DFT results

According to r²SCAN, Ag2In [Cmcm] has a cell volume of 226.9 Å³ and a number of atoms in the cell of 12.